Li2YGe2 (lithium yttrium germanide) (I4/mmm, no. 139) by r2SCAN => net moment per formula unit 0.00 μB
MoFeSe4Cl (P4/nmm, no. 129) by sX-LDA => total spin moment 0.00 μB/formula unit
CoNiCl6 (cobalt nickel chloride) (P-31m, no. 162) by MS-PBEl (remark: another spin order may be lower) => net magnetic moment 1.00 μB per formula unit
intermetallic Rh2CoAl (Fm-3m, no. 225) by HSE06 => magnetic moment 2.56 μB per formula unit
NiS (P42/m) by r2SCAN => total spin moment 0.00 μB/formula unit
Ca4Ga5As (calcium gallium arsenide) (Pm, no. 6) by r2SCAN => net moment 0.00 μB/formula unit
Li3SbS4 (Pmn21) by r2SCANh => net magnetic moment 0.00 μB/formula unit
RuB (ruthenium monoboride) (P-6m2, no. 187) by r2SCAN => magnetic moment 0.00 μB/formula unit
Rh2In3Sb (Fmm2) by r2SCAN => magnetic moment per formula unit 0.00 μB
rock-salt lanthanum antimonide (Fm-3m, no. 225) by r2SCAN+rVV10 => total spin moment per formula unit 0.00 μB
Mg3Bi2 (magnesium bismuthide) (I-42d, no. 122) by r2SCAN => magnetic moment 0.00 μB/formula unit
VCuOTe (P4/nmm, no. 129) by r2SCAN (remark: another spin order may be lower) => net magnetic moment 2.10 μB per formula unit
AlTa2O6 (aluminum tantalum oxide) (Cmmm, no. 65) by r2SCANh => magnetic moment 0.00 μB per formula unit
Sc7C2Sb3 (Cmmm) by r2SCAN => magnetic moment per formula unit 0.00 μB
WC-type vanadium carbide by HSE06 (remark: another spin order may be lower) => total magnetic moment 0.90 μB/formula unit
intermetallic Sr2CoCu (R3m, no. 160) by LDA => magnetic moment per formula unit 0.00 μB